First-principles data

Within r²SCAN, TiW2B4 [Immm] is found to have a unit-cell volume (14 atoms) of 133.4 Å³.
Within PBEsol, TiIrO4 [Cmmm] is found to have a unit cell volume (Z = 2) of 126.5 Å³.
MgNiCuSn [F-43m] was studied in r²SCAN, where its unit-cell volume (Z = 4) equals 239.0 Å³.
Within SevenNet-0 (machine-learned potential), orthorhombic barium vanadium trisulfide is found to have a cell volume V of 449.4 Å³ and a number of atoms in the cell of 20.
Within PBE, MoAl2 [I4/mmm] is found to have a unit cell volume (Z = 2) of 92.81 Å³.
Ti3Ag2 [I4/mmm] was studied in PBEsol, where its cell volume V (Z = 2) equals 164.5 Å³.
Ta4C3 [R3m] was studied in r²SCAN, where its volume of the unit cell (hexagonal axes, 21 atoms) equals 258.1 Å³.
Within r²SCAN, TiW2NiSi4 [Pm] is found to have a cell volume of 109.1 Å³ and a number of atoms in the cell of 8.
Within PET-OMAD-S (machine-learned potential), Ta2CS [R-3m] is found to have a unit cell volume (hexagonal axes, 12 atoms) of 161.3 Å³.
NpPd2Sb [Fm-3m] was studied in r²SCAN+rVV10, where its volume of the conventional unit cell (16 atoms) equals 318.7 Å³.
Within r²SCAN, cubic perovskite cesium cadmium tribromide is found to have a cell volume of 170.5 Å³, a number of formula units Z of 1 and a volume per atom of 34.10 Å³.
Ti3Nb2Pd [P4/mmm] was studied in BEEF-vdW, where its cell volume V equals 101.7 Å³, its number of formula units Z equals 1 and its volume per atom equals 16.96 Å³.
Within PBEsol, WCoGe [Pnma] is found to have a unit-cell volume of 156.8 Å³ and a number of atoms in the cell of 12.
Mo3WO12 [Cm] was studied in PET-MAD-S 1.6 (machine-learned potential), where its unit-cell volume equals 451.7 Å³ and its number of atoms in the cell equals 32.
In3P2As [P3m1] was studied in PBEsol, where its unit cell volume (Z = 1) equals 157.7 Å³ and its volume per atom equals 26.28 Å³.
Within LDA, Zn3As2 (trizinc diarsenide) [P4_2/nmc] is found to have a volume of the conventional unit cell (40 atoms) of 777.0 Å³.
Ge2O3Cl2 [P321] was studied in r²SCAN, where its cell volume V (7 atoms) equals 183.3 Å³.
Within BLYP, half-Heusler TiNiSn [F-43m] is found to have a unit cell volume (12 atoms) of 219.6 Å³.
Within r²SCAN, Pr2Rh2Cu [C2/c] is found to have a cell volume V (Z = 4) of 418.2 Å³.
Within r²SCAN+rVV10, Pb2ZnTe3 [Immm] is found to have a volume of the unit cell of 365.1 Å³ and a number of atoms in the cell of 12.
Sn5S2Te3 [Cm] was studied in PBEsol, where its unit cell volume (20 atoms) equals 556.7 Å³.
Within BEEF-vdW, InGa2AsSb2 [P3m1] is found to have a cell volume of 184.5 Å³, a number of formula units Z of 1 and a volume per atom of 30.75 Å³.
B2NP [R3m] was studied in PET-OMat-S (machine-learned potential), where its conventional cell volume (hexagonal axes, Z = 3) equals 105.6 Å³ and its volume per atom equals 8.802 Å³.
Sc5Si3 [P6_3/mcm] was studied in revPBE+D3, where its unit cell volume (16 atoms) equals 296.8 Å³.
magnesium aluminium oxide spinel [Fd-3m] was studied in r²SCAN, where its unit cell volume equals 528.6 Å³ and its number of formula units Z equals 8.
Within r²SCAN, cubic scandium(III) nitride is found to have a unit-cell volume (8 atoms) of 91.73 Å³.
HfTi4S3Se7 [P3m1] was studied in LDA, where its unit cell volume equals 295.5 Å³ and its number of formula units Z equals 1.
Within SCAN, InAlO3 [R3m] is found to have a unit cell volume (hexagonal axes) of 162.2 Å³ and a number of atoms in the cell of 15.
HgCdO2 [C2/m] was studied in r²SCAN+rVV10, where its unit cell volume equals 120.7 Å³ and its number of atoms in the cell equals 8.
BaSnVN3 [P2_1/c] was studied in r²SCAN, where its volume of the conventional unit cell (24 atoms) equals 422.6 Å³.
SrPbCu2P2 [P-3m1] was studied in PET-OMat-S (machine-learned potential), where its volume of the conventional unit cell equals 123.7 Å³ and its number of formula units Z equals 1.
Within r²SCAN+D3(BJ), Se2S [C2] (remark: doubtful: it relaxed to a cell whose proportions differ from the given one's by over 8%) is found to have a unit cell volume (Z = 2) of 157.4 Å³ and a volume per atom of 26.24 Å³.